## AgSO4 (space group P-1), +3% biaxial strain in the (010) plane, other dimensions held
GGA-PBEsol results
min. optical phonon freq. at Γ (imag. as negative): 61.94 cm⁻¹